MnAsS in P21/c by r²SCAN → volume of the unit cell 227.8 Å³, number of atoms in the cell 12
Y2In3N5 in P3m1 by r²SCAN → unit cell volume (80 atoms) 1214 Å³
Y2Ti3O9 in Pnma by HSE → unit-cell volume (56 atoms) 650.7 Å³
ScZrTcRu in F-43m by GGA-PBEsol → cell volume (Z = 4) 264.3 Å³
BaLi2 in P6/mmm by PBE+D3(BJ) → unit-cell volume 105.9 Å³, number of atoms in the cell 3
NaCo2Te2 in I4/mmm by r²SCAN → unit cell volume 230.2 Å³, number of atoms in the cell 10
ordered Hf0.2Zr0.8N in Immm by PET-MAD-S 1.6 (machine-learned potential) → unit cell volume 241.2 Å³, number of atoms in the cell 20, volume per atom 12.06 Å³
Ca3Au2Sn3 in Cmcm by r²SCAN → unit-cell volume (32 atoms) 817.9 Å³